First-principles data

Crystal; Space group; Method; Remark; Result
2H-TaSe2; -; r²SCAN+D3(BJ)-ATM; -; cell volume (6 atoms) 135.0 Å³
Ag5SbSe4; C2/m; PBEsol; -; "cell volume 426.5 Å³; number of formula units Z 2; volume per atom 21.33 Å³"
CuScAsCl; R3m; PBE+D3(BJ); -; "cell volume (hexagonal axes) 265.3 Å³; number of formula units Z 3"
Ca4As2ClBr; P2/m; PBEsol; -; "cell volume V 212.5 Å³; number of formula units Z 1; volume per atom 26.56 Å³"
ZrNiAl2; Cmcm; r2SCAN; -; "unit cell volume (16 atoms) 250.2 Å³; volume per atom 15.64 Å³"
Cu2ZnGaTe4; C2; PBEsol; -; conventional cell volume (16 atoms) 420.8 Å³
Pd5Hg; P3m1; PBE; -; "unit cell volume 195.7 Å³; number of atoms in the cell 12"
W3SiN5; P-3; r2SCAN; -; unit cell volume (Z = 6) 581.6 Å³
Pb5Si4C3; Pm; r2SCAN; -; "cell volume 277.8 Å³; number of atoms in the cell 12; volume per atom 23.15 Å³"
TiCoAl; I4mm; EAM (force field); doubtful: it relaxed to a cell whose proportions differ from the given one's by over 8%; unit cell volume (Z = 2) 90.17 Å³
MgGeP2; I-42d; r2SCAN; -; "cell volume 352.8 Å³; number of atoms in the cell 16"
C40 CrSi2; P6222; r2SCAN; -; conventional cell volume (9 atoms) 104.2 Å³